Compound  Symmetry  System  Theory  Remark  Result
Mg2ScTaN4  P2/m  -  DFT-r2SCAN  -  average Bader charge of Mg 1.72 e; average Bader charge of Sc 1.89 e; average Bader charge of Ta 2.58 e; average Bader charge of N -1.98 e
YNi8Si3  C2/c  -  DFT-r2SCAN  -  principal component of the electric field gradient at the yttrium site 1.88 ×10²¹ V/m²; electric field gradient asymmetry η at the yttrium nucleus 0.44
Sr6ZrO8  Fm-3m  O migration by the vacancy mechanism, charge: -2, path: the easiest  HSE06 on a learned potential's paths  -  activation energy for migration 2.16 eV
BaAcF5  C2/c  -  r2SCAN shifted to the HSE06 gap  -  photon energy at which the direct absorption coefficient reaches 1 μm⁻¹ 8.91 eV; theoretical excess of the optical onset over the energy gap 0.21 eV; photon energy at which the direct absorption coefficient reaches 10 μm⁻¹ 9.53 eV; α_direct at λ = 589 nm 0.00 per μm; ideal PCE at 0.5 μm absorber thickness (direct transitions only) 0.0 %
Au7GeBi2  P-4m2  -  DFT-r2SCAN  -  shortest Au–Au distance 2.76 Å; nearest-neighbour Au–Ge distance 2.77 Å; nearest-neighbour Au–Bi distance 3.08 Å
cubic Sc2O3  -  complex formed by Zr at the Sc position and N at the O position  DFT-HSE06  N_O–Zr_Sc(+5) has rearranged away from the named sites; N_O–Zr_Sc(+5) may not be converged  metastable E(+4/+5) - E_VBM 1.30 eV; metastable E_CBM - E(+4/+5) 4.40 eV
trigonal NiTe2(0001) on TiO2(101) [I4_1/amd]  -  -  r2SCAN+rVV10  this method failed a lab check: work of separation  ideal work of separation (W_sep) 0.32 J m-2
AuGa  Pnma  -  DFT-r2SCAN  -  average frequency weighted by the Au partial VDOS 79 cm⁻¹; average frequency weighted by the Ga partial VDOS 141 cm⁻¹
MnSbSe4  C2/m  -  r2SCAN+rVV10  -  ρ_calc 5.70 g/cm^3; energy above the lowest-energy combination of other phases 39 meV atom⁻¹; E_coh per atom 3.27 eV atom⁻¹; DOS at E_F 0.26 per eV per atom
Nb4InC2N  P-6m2  -  DFT-r2SCAN  -  theoretical band-gap energy 0.0 eV
Sr3Ca5  P4mm  -  DFT-r2SCAN  -  volume per atom 48 Å³/atom
MoIr2  Pnma  -  DFT-r2SCAN  -  ρλ figure of merit along the worst transport axis 23.2 ×10⁻¹⁶ Ω m²